Computed values

hybrid DFT (HSE06) predicts that the (111) surface of C8H4N4O2Pb (C2221) (H termination above 2 N, from the bulk band edges) has a conduction band minimum below the vacuum level of 2.57 eV.
hybrid DFT (HSE06) gives the (01-15) surface of Mg3ZnO4 (R-3m) (a half-occupied layer of Zn termination above O, from the bulk band edges) a conduction band minimum below the vacuum level of 0.79 eV.
DFT (r2SCAN) gives the (0001) surface of BiScMoO6 (P-31c) (ending in half a plane of Bi over 3 O, from the bulk band edges) a conduction band minimum below the vacuum level of 3.90 eV.
rVV10 gives a two-dimensional (2D) nanosheet of NiV2F12 (P-1) (2 layers thick) a conduction band minimum below the vacuum level of 7.12 eV.
DFT (r2SCAN) gives the (11-20) surface of RbNiBr3 (P63/mmc) (10.9 Å slab) (remark: not the ground state) a conduction band minimum below the vacuum level of 4.63 eV.
r2SCAN+rVV10 predicts that a sheet of Hf3SnS8 (P2/m) (1 layer) has a conduction band minimum below the vacuum level of 5.56 eV.
hybrid DFT (HSE06) gives the (110) surface of SrGa2B2O7 (Cmcm) (O termination above GaO2, from the bulk band edges) a conduction band minimum below the vacuum level of 1.84 eV.
DFT (r2SCAN) gives the (101) surface of NaNb3O8 (Ibam) (a half-occupied layer of O termination above O, from the bulk band edges) a conduction band minimum below the vacuum level of 5.31 eV.
DFT (r2SCAN) gives the (010) surface of ZnTaO3 (P-1) (Ta termination above a half-occupied layer of O and Zn, from the bulk band edges) a conduction band minimum below the vacuum level of 4.60 eV.
hybrid DFT (HSE06) gives the (001) surface of Pb2O3 (P21/c) (14.4 Å slab) a conduction band minimum below the vacuum level of 4.15 eV.
hybrid DFT (HSE06) predicts that the (010) surface of TcSbO2F8 (P21/c) (a half-occupied layer of O2F2 termination above Tc, 2 F, F, 2 F, SbOF2, SbOF2, 2 F, F, 2 F, Tc, O2F2 and Tc, from the bulk band edges) has a conduction band minimum below the vacuum level of 5.54 eV.
DFT (PBEsol) predicts that the (0001) surface of RbMo3Se3 (P63/m) (8.9 Å film) has a conduction band minimum below the vacuum level of 4.18 eV.
DFT (r2SCAN) gives the (10-1) surface of Ga27As26N (P1) (ending in Ga over Ga8As9, from the bulk band edges) a conduction band minimum below the vacuum level of 4.42 eV.
hybrid DFT (HSE06) predicts that the (100) surface of orthorhombic ZnSb (Sb termination above Zn, from the bulk band edges) has a conduction band minimum below the vacuum level of 4.12 eV.
DFT (r2SCAN) predicts that the (010) surface of LiCaGaN2 (P21/c) (CaGaN termination above LiN, from the bulk band edges) has a conduction band minimum below the vacuum level of 1.12 eV.
DFT (r2SCAN) gives the (11-20) surface of CsScMnBr6 (P312) (6.8 Å slab) a conduction band minimum below the vacuum level of 3.63 eV.